[PBEsol+DMFT] WCu6Ni (P4/mmm): Sommerfeld coefficient γ = 16.960 mJ/(mol K²)